Calculated properties

[PBEsol] CoNi4Cu5 [P-6m2] (remark: doubtful): unit cell volume = 107.3 Å³, number of formula units Z = 1, volume per atom = 10.73 Å³
[r2SCAN] MgThGe3O9 [R-3]: unit cell volume (hexagonal axes) = 936.6 Å³, number of atoms in the cell = 84, volume per atom = 11.15 Å³